Ag1 Ge1 Y2 [Amm2, orthorhombic] by AM05 -> unit-cell volume 186.9 Å³, number of formula units Z 2